| formula | symmetry | theory | result |
|---|---|---|---|
| Al2 Nb1 Rh1 Ru2 | P4mm | HSE | cell volume V (Z = 1) 84.35 Å³ |
| Ga1 Na1 P2 S3 Se3 | P1 | PET-OMat-S+D3(BJ) (machine-learned potential) | cell volume V (Z = 1) 224.0 Å³; volume per atom 22.40 Å³ |
| Ac2MgSi3O10 | P-1 | r²SCAN | cell volume V 194.7 Å³; number of atoms in the cell 16 |
| Pd6 Sb2 Si1 | P6̄2m | r²SCAN | cell volume V (Z = 1) 148.0 Å³ |